Computed values

GGA-PBEsol gives K2SeS in P63mc (+3% biaxial strain in the (0001) plane) a lowest optical phonon at the zone centre (negative if imaginary) of 39.79 cm⁻¹.
r2SCAN meta-GGA predicts that BiCl6MgTl in P312, trigonal has a lowest optical phonon at the zone centre (negative if imaginary) of 26.05 cm⁻¹.
GGA-PBEsol predicts that Be3SeTe3Zn in Pm, monoclinic has a lowest optical phonon at the zone centre (negative if imaginary) of 53.41 cm⁻¹.
SevenNet-0 (machine-learned potential) predicts that HfO3Zn in R-3, rhombohedral has a lowest optical phonon at the zone centre (negative if imaginary) of 98.73 cm⁻¹.
PET-OMat-S (machine-learned potential) gives AlCu8 in I4/mmm, tetragonal a lowest optical phonon at the zone centre (negative if imaginary) of 139.9 cm⁻¹.
GGA-PBEsol gives As4Pd4Zr3 in I-42m, tetragonal (using the Zr3Pd4Sb4 cell parameters) a lowest optical phonon at the zone centre (negative if imaginary) of 84.23 cm⁻¹.
Stillinger-Weber (force field) predicts that ordered ZnS0.2Se0.8 in I-4m2, tetragonal has a lowest optical phonon at the zone centre (negative if imaginary) of 61.13 cm⁻¹.
GGA-PBEsol predicts that CuInTi in P6_3mc, hexagonal (using the HfCuIn cell parameters) has a lowest optical phonon at the zone centre (negative if imaginary) of 80.55 cm⁻¹.
GGA-PBEsol gives LiCaIrH6 in F-43m a lowest optical phonon at the zone centre (negative if imaginary) of 168.9 cm⁻¹, a mean electronic relative permittivity of 4.371, a long-wavelength refractive index (mean over directions) of 2.091 and a birefringence (extraordinary less ordinary index) of 0.000.
GGA-PBEsol gives ordered CdS0.5Se0.5 in Pmc2_1, orthorhombic a lowest optical phonon at the zone centre (negative if imaginary) of 34.53 cm⁻¹, a mean lattice thermal conductivity at 300 K of 7.758 W/(m K) and a mean lattice thermal conductivity at 300 K with a single isotope of each element of 7.932 W/(m K).
HSE12 gives Cu2O3Pb in Cmmm, orthorhombic a lowest optical phonon at the zone centre (negative if imaginary) of -134.0 cm⁻¹.
GGA-PBEsol gives B6GaMn2 in R-3m, rhombohedral a lowest optical phonon at the zone centre (negative if imaginary) of 114.5 cm⁻¹.
GGA-PBEsol gives In2NiPd3 in P-3m1, trigonal a lowest optical phonon at the zone centre (negative if imaginary) of 66.52 cm⁻¹.
r2SCAN meta-GGA predicts that As3CuHf2 in P-4m2, tetragonal (using the CuHf2Sb3 cell parameters) has a lowest optical phonon at the zone centre (negative if imaginary) of 39.10 cm⁻¹.
GGA-PBEsol predicts that GdO4V in I4_1/amd, tetragonal has a lowest optical phonon at the zone centre (negative if imaginary) of 85.50 cm⁻¹.
PET-OMat-S (machine-learned potential) gives IrPdSi2 in Pmc21 a lowest optical phonon at the zone centre (negative if imaginary) of 81.56 cm⁻¹.
HSEsol predicts that HfNb in P2_1/m, monoclinic has a lowest optical phonon at the zone centre (negative if imaginary) of 45.64 cm⁻¹.
MACE-MPA-0 (machine-learned potential) gives MoCo2 in Cmcm (at 20 GPa) a lowest optical phonon at the zone centre (negative if imaginary) of 112.4 cm⁻¹.
PET-MAD-S 1.6 (machine-learned potential) gives Al2GaN2Sb in Cm, monoclinic a lowest optical phonon at the zone centre (negative if imaginary) of 109.7 cm⁻¹.
r2SCAN meta-GGA gives NbPt2 in Immm, orthorhombic a lowest optical phonon at the zone centre (negative if imaginary) of 104.8 cm⁻¹.
GGA-PBEsol gives ilmenite CdO3Sn in R-3, rhombohedral ([11-20] axis strained uniaxially by -1.5%) a lowest optical phonon at the zone centre (negative if imaginary) of 102.8 cm⁻¹.
GGA-PBEsol gives BaMgO8W2 in I-4m2, tetragonal a lowest optical phonon at the zone centre (negative if imaginary) of -162.9 cm⁻¹, a mean electronic relative permittivity of 3.304, a long-wavelength refractive index (mean over directions) of 1.818 and a birefringence (extraordinary less ordinary index) of 0.078.
EAM (force field) predicts that Co4PtTi in F-43m, cubic has a lowest optical phonon at the zone centre (negative if imaginary) of 39.09 cm⁻¹.
PET-MAD-S 1.6 (machine-learned potential) predicts that ordered CsAsTe0.5S0.5Se2 in P1, triclinic has a lowest optical phonon at the zone centre (negative if imaginary) of 26.84 cm⁻¹.